Calculated properties

Ba3W2O9 (space group R-3c) | r2SCANh, of the electrons alone, at long wavelengths | birefringence Δn: 0.031 | n: 1.943
rhombohedral InSbS3 (space group R3m, no. 160) | r2SCAN, of the electrons alone, at long wavelengths | birefringence Δn: 0.777 | n: 3.267
trigonal SrMnSeO6 (space group P312, no. 149) | HSE06, on the structure from r2SCAN+U, of the electrons alone, at long wavelengths | birefringence Δn: 0.368 | n: 1.986
BeW3O7 (space group P63) | r2SCANh, of the electrons alone, at long wavelengths | birefringence Δn: 0.319 | n: 2.642